Ti5Mn7N2 (I-4m2) was studied in r2SCAN (remark: the magnetic order is undecided), where its net moment equals 0.00 μB/formula unit.
Within r2SCAN, Ti3HgC2 (P63/mmc) is found to have a net moment of 0.00 μB/formula unit.
Within LDA+U, Cd4MnTe5 (Imm2) (remark: another spin order may be lower) is found to have a net moment of 5.0 μB/formula unit.
Within r2SCAN, LiYHf5Zr10O30 (P1) is found to have a net moment of 0.00 μB/formula unit.
Nb2V3Ga (Cm) was studied in r2SCAN (remark: the magnetic order is undecided), where its net moment equals 0.00 μB/formula unit.
Na3SrAu (P4mm) was studied in r²SCAN+rVV10, where its net moment equals 0.00 μB/formula unit.
V4Mo3Tc (I4/mmm) was studied in r2SCAN, where its net moment equals 0.00 μB/formula unit.
Cs2Ni2O3 (P21/c) was studied in PBE+U, where its net moment equals 0.00 μB/formula unit.
Within r2SCAN, LaVSe2Te2 (P-6m2) (remark: another spin order may be lower) is found to have a net moment of 2.01 μB/formula unit.
Mn2FeOs (P4/mmm) was studied in r2SCAN, where its net moment equals 3.0 μB/formula unit.
Within PBEsol+SOC, Na2MnSnI6 (R3) (remark: other calculations of this phase find no net moment) is found to have a net moment of 5.00 μB/formula unit.
RaPdSi (P213) was studied in PBEsol, where its net moment equals 0.00 μB/formula unit.
Within PBEsol, BaAs2O6 (P4132) is found to have a net moment of 0.00 μB/formula unit.
Within LDA+U, HfVTi2O8 (Cmmm) (remark: another spin order may be lower) is found to have a net moment of 1.00 μB/formula unit.
LiAg2SbS3 (Cc) was studied in r²SCAN+rVV10, where its net moment equals 0.00 μB/formula unit.
Within r2SCAN, CaIn2O4 (Fd-3m) is found to have a net moment of 0.00 μB/formula unit.
Within r2SCAN, V2ReSi6 (C222) is found to have a net moment of 0.00 μB/formula unit.
FrOsF6 (R-3) was studied in SCAN+rVV10 (remark: other calculations of this phase find no net moment), where its net moment equals 3.00 μB/formula unit.
Within r²SCAN+rVV10, NbI4 (Cmc21) is found to have a net moment of 0.00 μB/formula unit.
K2NbO3F (I4mm) was studied in HSE06, where its net moment equals 0.00 μB/formula unit.
Within HSE06, Ti3VO8 (Cm) (remark: another spin order may be lower) is found to have a net moment of 1.00 μB/formula unit.
Co2AgCu (Cm) was studied in r2SCAN (remark: another spin order may be lower), where its net moment equals 3.59 μB/formula unit.
Within HISS, IrCoGa2 (P4/mmm) (remark: other calculations of this phase find no net moment) is found to have a net moment of 1.10 μB/formula unit.
Within r2SCAN, Sc2Cu2Zn15 (R-3m) is found to have a net moment of 0.00 μB/formula unit.
Within r2SCAN, V13O16 (Cm) (remark: the magnetic order is undecided) is found to have a net moment of 5.00 μB/formula unit.
Within AM05+SOC, Sr2MnReO6 (Fm-3m) (remark: doubtful) is found to have a net moment of 2.65 μB/formula unit.
Zr6PbBi (F4132) was studied in r2SCAN, where its net moment equals 0.00 μB/formula unit.
Y2Pt5Ga4 (Pnnm) was studied in r2SCAN, where its net moment equals 0.00 μB/formula unit.
HfTi2N2 (C2/m) was studied in r2SCAN, where its net moment equals 0.00 μB/formula unit.
Within r2SCAN, CaAu2Sn3 (C2/m) is found to have a net moment of 0.00 μB/formula unit.
Within PBEsol, Ca2AlCoO5 (P1) (remark: not the ground state) is found to have a net moment of 3.00 μB/formula unit.
Within r²SCAN+U, La2MnAlO6 (P4/mmm) is found to have a net moment of 0.00 μB/formula unit.